The (11-22) surface of Zr5Pt3 in P63/mcm was studied in r2SCAN, where its work function equals 3.73 eV.
Y2PtAl6Si4 in R-3m was studied in r2SCAN (remark: metallic, and in good metals electrons carry most of the heat), where its bulk over shear modulus equals 1.68, its longitudinal sound speed equals 6.24 km/s, its transverse sound speed equals 3.59 km/s, its mean sound speed equals 3.99 km/s, its Debye temperature equals 442 K and its minimum lattice thermal conductivity equals 1.0 W/(m K).
Within GW (G₀W₀@r2SCAN), ScIn₃S₆ in R3 is found to have a computed least direct gap of 2.53 eV, a quasiparticle weight at valence top of 0.75, a quasiparticle weight at conduction bottom of 0.79, a computed band gap with spin-orbit coupling of 2.38 eV and a computed least direct gap with spin-orbit coupling of 2.51 eV.
Within r2SCAN, TaNi6In in P63/mmc is found to have a density of 10.99 g/cm³, an energy above competing phases of 63 meV/atom, a cohesive energy of 4.96 eV/atom and a states at Fermi level of 0.18 per eV per atom.
VP₂ (vanadium diphosphide) in C2/m was studied in r2SCAN, where its resistivity times mean free path along worst axis equals 132 ×10⁻¹⁶ Ω m².
Within r2SCAN+U and HSE06, Co₅RhO₈ in R3̄m is found to have a static dielectric constant of 9.2.
Within r2SCAN+rVV10, a MgBr₂/ZrSe₂ heterobilayer is found to have a binding energy of 10.7 meV/Å², a spacing of 3.57 Å and an interface dipole of -0.0901 eV.
Within HSE06, GaNbO₄ (gallium niobate) in C2/m (remark: without LO-TO splitting) is found to have a highest zone-center phonon of 937 cm-1.
Sc₄CuGa in Cm was studied in r2SCAN, where its nearest neighbours (Cu–Ga) equals 2.58 Å, its nearest neighbours (Sc–Cu) equals 2.69 Å and its nearest neighbours (Sc–Ga) equals 2.77 Å.
Within r2SCAN, TaPd₉In₂ in P4/mmm is found to have an interband ε2 (3 eV) of 15 and an interband ε2 (5 eV) of 6.2.
Within PET-MAD-S 1.6 (machine-learned potential), Pb₂Cl₅F in I4mm (remark: doubtful: the cell and its end members may not have kept one structure) is found to have an energy of mixing from PbF3 and PbCl3 in the Fm-3m structure of -2.005 meV/atom.
CdZnSi₂As₄ in I4̄ was studied in r2SCAN with spin–orbit coupling, where its undoped conductivity over relaxation time (900 K) equals 0.0024 ×10¹⁸ per Ω m s.
Within r2SCAN, Zr₄PtN₂ in Cmcm is found to have a volume of 15.8 Å³/atom.
Within r2SCAN, Ca3Al in Pm-3m is found to have a spin polarisation of the current, negative for the minority spin of -48 %, a lowest plasma frequency of any direction of 2.83 eV, a highest plasma frequency of any direction of 2.83 eV, a resistivity times mean free path of 22.5 10⁻¹⁶ Ω m², a resistivity times mean free path, along the best axis of 22.5 10⁻¹⁶ Ω m² and a resistivity times mean free path, along the worst axis of 22.5 10⁻¹⁶ Ω m².
Within r2SCAN+rVV10, KIrCl4 in C2/c is found to have an electrons per atom (filled shells, K 3p) of 6.0, a band centre from the valence band top (filled shells, K 3p) of -12.81 eV, an electrons per atom (filled shells, Ir 5d) of 7.4, a band centre from the valence band top (filled shells, Ir 5d) of -2.19 eV, an electrons per atom (filled shells, Cl 3p) of 5.4 and a band centre from the valence band top (filled shells, Cl 3p) of -3.22 eV.
Within PBEsol, ScAlO₃ (scandium aluminate) in P2₁/m is found to have a shear modulus (Hill average) of 72.77 GPa, a Young's modulus (Hill average) of 188.6 GPa, a Poisson's ratio (Hill average) of 0.296, a longitudinal speed of sound in a polycrystal of 8.627 km/s and a transverse speed of sound in a polycrystal of 4.644 km/s. In experiments on ScAlO3 (perovskite, Pnma), the shear modulus is 140 GPa (isotropic aggregate), the longitudinal speed of sound is 10.08 km/s (isotropic aggregate) and the transverse speed of sound is 5.72 km/s (isotropic aggregate).
Within BLYP, γ′-TaCo₃ is found to have a computed band gap of 0.00 eV.
Within HSE06, Ti4C2SnP in P-6m2 (remark: doubtful: it includes the strain energy of another functional's geometry) is found to have a formation energy of -1.01 eV/atom.
Pb₃O₄ (110) (Pbam) on top of WSe₂ (0001) (P6₃/mmc) was studied in r2SCAN+rVV10 with HSE06 band edges, where its valence offset (film less substrate) equals -0.37 eV and its conduction offset (film less substrate) equals -0.05 eV.
F on O's site in ZnAs2O4 in P21/c (site 4e at 0.5 0.24 0.69, in the growth that favours it most) was studied in r2SCAN+rVV10 with HSE06 band edges, where its formation energy with Fermi level at valence band top (charge +1) equals -1.29 eV, its formation energy with Fermi level at valence band top (charge 0) equals 1.78 eV and its formation energy with Fermi level at valence band top (charge -1) equals 5.25 eV.
HfPd₃Au₂ in Cmmm was studied in r2SCAN, where its absorption of a small sphere in water (400 to 700 nm) equals 12 μm²/μm³ and its absorption of a small sphere in water (700 to 1350 nm) equals 4.5 μm²/μm³.
Within r2SCAN+rVV10, a Nb₂O₅ (100) (C2/c)/SnO₂ (101) (P4₂/mnm) stack is found to have a work of separation of 3.23 J/m², a shortest distance across of 2.06 Å and an interface dipole of -0.00533 eV.
Within r2SCAN, Y₃PdZn₃Si₂ in P6̄2m is found to have a field gradient Vzz (Zn) of -3.94 ×10²¹ V/m², a field gradient's asymmetry (Zn) of 0.41, a quadrupole coupling size (Zn) of 11.6 MHz, a highest NQR line (Zn) of 3.39 MHz, a field gradient Vzz (Si) of -3.55 ×10²¹ V/m² and a field gradient's asymmetry (Si) of 0.00.
SrGa₂S₂Se₂ in Cccm was studied in HSE06, where its computed smallest direct gap equals 3.310 eV.